Calculated properties

When the chromium manganese boride Cr₂MnB₂ [P4/mbm, No. 127] is calculated with r²SCAN, the energy above the ground-state hull is 10 meV/atom, the atomization energy per atom is 4.86 eV atom⁻¹, the DOS(E_F) is 0.31 per eV per atom, the bare electronic specific heat coefficient γ is 3.70 mJ/(mol K²) and the density is 6.68 g cm⁻³.

When the zinc tin antimonide ZnSn₃Sb₄ [R3m, No. 160] is calculated with r2SCAN+rVV10, the energy above the ground-state hull is 102 meV/atom, the atomization energy per atom is 2.85 eV atom⁻¹, the DOS(E_F) is 0.17 per eV per atom, the bare electronic specific heat coefficient γ is 3.20 mJ/(mol K²), the density is 5.34 g cm⁻³ and the formation energy with SOC is 0.055 eV atom⁻¹.